## Ni3Sn in Fm-3m, #225
MACE-MPA-0 (machine-learned potential) results
unit-cell volume: 208.0 Å³
number of atoms in the cell: 16
volume per atom: 13.00 Å³